Simulation summary

r2SCAN+rVV10 run on GeSi3C3Sn (P3m1, No. 156) finished: density of states within about 0.2 eV of the Fermi level = 0.132 states/eV per atom
LDA run on TiTaAg2 (P-6m2) (remark: doubtful: the average over energy may be far from the value at the Fermi level itself, and can even change the other way) finished: density of states within about 0.2 eV of the Fermi level = 0.983 states/eV per atom
r²SCAN run on IrO2 (P4_2/mnm, No. 136) finished: density of states within about 0.2 eV of the Fermi level = 0.479 states/eV per atom
RPBE run on K (Fm-3m, No. 225) finished: density of states within about 0.2 eV of the Fermi level = 0.659 states/eV per atom, mean Fermi velocity = 9.081 10⁵ m/s, Drude plasma energy (mean over directions) = 4.675 eV, resistivity times mean free path, ρλ (mean over directions) = 20.97 10⁻¹⁶ Ω m², energy relative to the bcc structure = 21.56 meV/atom [observed: K (Im-3m): plasma energy 3.84 eV (300 K, extrapolated from infrared, Drude fit from infrared)]
GGA-PBEsol run on TiFe (Pm-3m), (110) surface, 16.5 Å film finished: density of states within about 0.2 eV of the Fermi level = 0.560 states/eV per atom
GGA-PBEsol run on CsLaIrO4 (I4mm, No. 107) finished: density of states within about 0.2 eV of the Fermi level = 0.668 states/eV per atom
GGA-PBE run on rock-salt HfC finished: density of states within about 0.2 eV of the Fermi level = 0.141 states/eV per atom, Drude plasma energy (mean over directions) = 3.533 eV, resistivity times mean free path, ρλ (mean over directions) = 27.48 10⁻¹⁶ Ω m²
GGA-PBE run on CsCl-type PdCu, biaxially strained by -1.5% in the (110) plane (remark: doubtful) finished: density of states within about 0.2 eV of the Fermi level = 0.668 states/eV per atom, mean in-plane stress, positive in tension = -4.605 GPa
LDA run on BaGe (Cmcm, No. 63) finished: density of states within about 0.2 eV of the Fermi level = 0.327 states/eV per atom, mean Fermi velocity = 3.836 10⁵ m/s
r²SCAN run on Ta3AlC (Pm-3m, No. 221) finished: density of states within about 0.2 eV of the Fermi level = 1.270 states/eV per atom
GGA-PBEsol run on VMoCSi (P3m1, No. 156) finished: density of states within about 0.2 eV of the Fermi level = 0.735 states/eV per atom, mean Fermi velocity = 2.519 10⁵ m/s, shear modulus (Hill average) = 114.2 GPa, Young's modulus (Hill average) = 296.3 GPa, elastic constant C11 = 335.1 GPa, elastic constant C12 = 197.7 GPa
LDA run on TiS2, two-dimensional crystal, two monolayers stacked with a 180° twist, sulfur above sulfur finished: density of states within about 0.2 eV of the Fermi level = 0.162 states/eV per atom
GGA-PBE run on Hf2TiC2N (P3m1, No. 156) finished: density of states within about 0.2 eV of the Fermi level = 0.218 states/eV per atom
r²SCAN run on AlB2-type NbB2 (P6/mmm, No. 191), uniaxial [0001] strain of -0.5% finished: density of states within about 0.2 eV of the Fermi level = 0.324 states/eV per atom, mean Fermi velocity = 8.548 10⁵ m/s, Drude plasma energy (mean over directions) = 8.632 eV, Drude plasma energy (in the basal plane) = 8.518 eV, Drude plasma energy (along c) = 8.854 eV, resistivity times mean free path, ρλ (mean over directions) = 6.058 10⁻¹⁶ Ω m²
r²SCAN run on Fe3Co(010) surface (Cmmm, No. 65), film 4.0 angstroms in thickness finished: density of states within about 0.2 eV of the Fermi level = 0.725 states/eV per atom, spin polarisation near the Fermi level = -69.03 %, largest spin moment on one atom = 2.996 μB
GGA-PBEsol run on B27 TiSi, uniaxial [001] strain of +0.8% finished: density of states within about 0.2 eV of the Fermi level = 0.305 states/eV per atom, energy relative to the unstrained cell = 0.784 meV/atom, uniaxial stress, positive in tension = 2.287 GPa